Crystal  Symmetry  Functional  Result
NaI3O8  P-4  DFT-r2SCAN  Na phonon band center 163 1/cm; I phonon band center 189 1/cm; O phonon band center 401 1/cm
K6CuSi2O8  P-1  DFT-r2SCAN  K phonon band center 134 1/cm; Cu phonon band center 215 1/cm; Si phonon band center 570 1/cm; O phonon band center 428 1/cm
Cs2SnN6H12  P-3  r2SCAN+rVV10  Cs phonon band center 61 1/cm; Sn phonon band center 160 1/cm; N phonon band center 467 1/cm; H phonon band center 1621 1/cm
PZT 50/50  P4mm  DFT-r2SCAN  Pb phonon band center 69 1/cm; Zr phonon band center 224 1/cm; Ti phonon band center 328 1/cm; O phonon band center 373 1/cm
rutile manganese dioxide  -  r2SCAN+U  Mn phonon band center 337 1/cm; O phonon band center 499 1/cm
Ba4Au2AsP  P2/m  r2SCAN+rVV10  Ba phonon band center 81 1/cm; Au phonon band center 46 1/cm; As phonon band center 116 1/cm; P phonon band center 180 1/cm
Sr3Cu2Fe2O5S2  I4/mmm  DFT-r2SCAN  Sr phonon band center 130 1/cm; Cu phonon band center 92 1/cm; Fe phonon band center 261 1/cm; O phonon band center 375 1/cm; S phonon band center 226 1/cm
P2O5  Fdd2  DFT-r2SCAN  P phonon band center 631 1/cm; O phonon band center 544 1/cm
AlAuSe2  Ibam  r2SCAN+rVV10  Au phonon band center 72 1/cm; Al phonon band center 306 1/cm; Se phonon band center 159 1/cm
V2Ga2O7  C2/c  r2SCAN+U  Ga phonon band center 231 1/cm; V phonon band center 346 1/cm; O phonon band center 443 1/cm
Cu2Ge2AsP3  C2  DFT-r2SCAN  Cu phonon band center 163 1/cm; Ge phonon band center 179 1/cm; As phonon band center 170 1/cm; P phonon band center 290 1/cm
BiSrBa2O6  P21/c  DFT-r2SCAN  Ba phonon band center 85 1/cm; Sr phonon band center 147 1/cm; Bi phonon band center 120 1/cm; O phonon band center 308 1/cm
Ba4As2Se  Fd-3m  r2SCAN+rVV10  Ba phonon band center 81 1/cm; As phonon band center 116 1/cm; Se phonon band center 95 1/cm
CaGd2O4  Pnma  DFT-r2SCAN  Ca phonon band center 187 1/cm; Gd phonon band center 141 1/cm; O phonon band center 360 1/cm
ZnBaCl4  Pnna  r2SCAN+rVV10  Ba phonon band center 84 1/cm; Zn phonon band center 152 1/cm; Cl phonon band center 159 1/cm
bismuth oxysulfide  Pnnm  DFT-r2SCAN  Bi phonon band center 91 1/cm; O phonon band center 368 1/cm; S phonon band center 150 1/cm
ScCuSrSe3  Cmcm  DFT-r2SCAN  Sr phonon band center 100 1/cm; Cu phonon band center 123 1/cm; Sc phonon band center 183 1/cm; Se phonon band center 142 1/cm
C15 Ni2La  -  DFT-r2SCAN  La phonon band center 91 1/cm; Ni phonon band center 149 1/cm
cesium permanganate  Pnma  DFT-r2SCAN  Cs phonon band center 59 1/cm; Mn phonon band center 439 1/cm; O phonon band center 427 1/cm
MoSeS  P-6m2  r2SCAN+rVV10  Mo phonon band center 239 1/cm; Se phonon band center 195 1/cm; S phonon band center 311 1/cm
Ag2YF5  Pnma  DFT-r2SCAN  Ag phonon band center 82 1/cm; Y phonon band center 193 1/cm; F phonon band center 246 1/cm
strontium carbonate  P21/m  DFT-r2SCAN  Sr phonon band center 134 1/cm; C phonon band center 1011 1/cm; O phonon band center 485 1/cm
P-copper(I) tetrathiomolybdate  -  r2SCAN+rVV10  Cu phonon band center 149 1/cm; Mo phonon band center 244 1/cm; S phonon band center 270 1/cm
Ca2MgPtO6  P21/c  DFT-r2SCAN  average phonon wavenumber 339 1/cm; Debye temperature θD from the average phonon frequency 651 K; largest phonon band gap 56 1/cm; phonon zero-point energy EZP 63.1 meV atom⁻¹; specific heat at constant volume at 298 K 0.495 kJ/(kg K)